Crystal; Space group; Functional; Electronic heat capacity coefficient γ [mJ/(mol K²)]
Rh3Sn4; R-3m, #166; PBEsol+DMFT; 13.468